Computed values

crystal, space group, functional, ρλ product along the least favorable axis [×10⁻¹⁶ Ω m²]
Zr2TiPd4As4, "Pm, #6", r2SCAN, 171